Calculated properties

rhombohedral ordered In0.8Al0.2Sb (R3m) / MACE-MPA-0 (machine-learned potential) / unit cell volume (hexagonal axes, 30 atoms) 1044 Å³